According to r2SCAN+U, Fe$_2$ScO$_5$B (Pbam) has a hull distance of 0.0 meV atom⁻¹ and a crystal density of 4.34 g/cm^3.

According to r2SCAN+rVV10, NdLa$_2$Na$_3$Te$_6$ (C2/m) (remark: 4f levels left out) has a hull distance of 0.0 meV atom⁻¹, a crystal density of 5.16 g/cm^3 and an E$_{form}$ (SOC) of -1.610 eV per atom.

At the r2SCAN+rVV10 level, Cs2Pb2TeSe2 (C2/m) shows a hull distance of 47 meV atom⁻¹, a cohesive energy E$_c$ of 3.13 eV per atom, a crystal density of 5.95 g/cm^3 and an E$_{form}$ (SOC) of -0.861 eV per atom.

At the DFT (r2SCAN) level, Be$_8$Na$_5$KO$_{11}$ (P$\bar{1}$) shows a hull distance of 0.0 meV atom⁻¹, a cohesive energy E$_c$ of 5.16 eV per atom and a crystal density of 2.53 g/cm^3.

At the r2SCAN+rVV10 level, C$_8$H$_5$NO$_4$ (Pna2$_1$) shows a hull distance of 405 meV atom⁻¹, a cohesive energy E$_c$ of 5.22 eV per atom and a crystal density of 1.68 g/cm^3.

According to DFT (r2SCAN), KLiPO$_3$F·H$_2$O (P2$_1$/c) has a hull distance of 36 meV atom⁻¹, a cohesive energy E$_c$ of 4.44 eV per atom and a crystal density of 2.29 g/cm^3.

At the r2SCAN+rVV10 level, C7H8CuN4S2 (P-1) shows a hull distance of 217 meV atom⁻¹, a cohesive energy E$_c$ of 4.65 eV per atom and a crystal density of 1.95 g/cm^3.

In experiments on WSm6O12 (phase not stated), the formation enthalpy is -6508.6 kJ/mol, or -3.5504 eV/atom. At the DFT (r2SCAN) level, WSm$_6$O$_{12}$ (R$\bar{3}$) (remark: 4f levels left out) shows a hull distance of 0.0 meV atom⁻¹, a crystal density of 7.70 g/cm^3 and an E$_{form}$ (SOC) of -3.512 eV per atom.